At the PET-OMat-S (machine-learned potential) level, GaAlSe3 [Imma] shows a unit-cell volume of 445.5 Å³ and a number of formula units Z of 4. According to PBE, face-centered cubic iridium has a unit-cell volume of 58.19 Å³ and a number of atoms in the cell of 4. According to r2SCAN+U, Ni2FeF7 [P-1] has a unit-cell volume (80 atoms) of 924.8 Å³ and a volume per atom of 11.56 Å³. According to EAM (force field), Mg6AuAg [I4/mmm] (remark: doubtful) has a unit-cell volume (Z = 2) of 332.8 Å³. At the r2SCAN level, rock salt calcium oxide [Fm-3m] shows a unit-cell volume of 110.2 Å³, a number of formula units Z of 4 and a volume per atom of 13.78 Å³. At the PBEsol level, Au4CuAl5 [P-6m2] shows a unit-cell volume (10 atoms) of 159.5 Å³ and a volume per atom of 15.95 Å³. At the r2SCAN level, BaCu3O4 [P4/mmm] shows a unit-cell volume (8 atoms) of 119.5 Å³. According to PBEsol, TiMoW4PtAl [Pm] has a unit-cell volume (8 atoms) of 122.4 Å³ and a volume per atom of 15.30 Å³.